amorphous B0.46Si0.31Zr0.23O1.77 / r²SCAN+rVV10 (remark: a learned potential made the glass) / vibrational contribution to the entropy at room temperature 1.78 k_B per atom / zero-point vibrational energy (ZPVE) 106 meV atom⁻¹